formula & symmetry & functional & result \\
\hline
Sn2SbI & P3m1 & PET-OMat-S (machine-learned potential) & cell volume 169.7 Å³; number of formula units Z 1 \\
MgGa3O & Pm-3m & HSE & cell volume V (5 atoms) 88.92 Å³; volume per atom 17.78 Å³ \\
Sr2MgAg3In4 & P-4m2 & r²SCAN & cell volume (10 atoms) 258.6 Å³; volume per atom 25.86 Å³ \\
niobium tetratelluride (NbTe4) & P4/mcc & GGA-PBEsol & unit cell volume 285.6 Å³; number of atoms in the cell 10 \\
UVF6 & Fm-3m & r2SCAN+U & unit cell volume (32 atoms) 617.3 Å³ \\
EuZnTe2 & R-3m & MACE-MPA-0 (machine-learned potential) & cell volume (hexagonal axes, Z = 3) 357.6 Å³ \\
hafnium titanate (HfTiO4) & P4/mmm & MACE-MPA-0 (machine-learned potential) & unit cell volume 60.99 Å³; number of atoms in the cell 6; volume per atom 10.17 Å³ \\
Fe3Si & Fm-3m & PBE+D3 & unit cell volume (16 atoms) 170.7 Å³; volume per atom 10.67 Å³ \\
SrZn2O3 & Cmc21 & r²SCAN & unit-cell volume (Z = 4) 340.6 Å³ \\
ZnS & P3m1 & GGA-PBE & cell volume V 323.0 Å³; number of atoms in the cell 16; volume per atom 20.19 Å³ \\
Li2MgIr & Fm-3m & r²SCAN & cell volume V 220.6 Å³; number of atoms in the cell 16 \\
Nb6MoW2Pt3 & Immm & PET-OMat-S (machine-learned potential) & volume of the unit cell 409.6 Å³; number of atoms in the cell 24 \\